With r²SCAN+D3(BJ)-ATM, we obtain for Ga2Al2PAs3 (Pmm2) a unit-cell volume (8 atoms) of 175.6 Å³. Calculations on PdAuAl4 (No. 166) with r2SCAN yield a unit cell volume (hexagonal axes, Z = 3) of 317.3 Å³ and a volume per atom of 17.63 Å³. With GFN1-xTB (tight binding), we obtain for Pb4SSeTe2 (P2/m) a unit cell volume of 217.0 Å³, a number of atoms in the cell of 8 and a volume per atom of 27.13 Å³. With r2SCAN, we obtain for SrRh2Ge2 (No. 139) a volume of the unit cell of 190.9 Å³ and a number of formula units Z of 2. Calculations on Cs5RbCl6 (P2/m) with WC yield a conventional cell volume (Z = 1) of 391.0 Å³. With r²SCAN+SOC, we obtain for Y3C2 (No. 164) a unit cell volume (Z = 1) of 106.4 Å³. Calculations on SrPdPtAl2 (No. 129) with r2SCAN yield a volume of the conventional unit cell of 198.1 Å³, a number of atoms in the cell of 10 and a volume per atom of 19.81 Å³. With r²SCAN+rVV10, we obtain for CsDyS2 (No. 194) a cell volume V of 227.4 Å³ and a number of formula units Z of 2.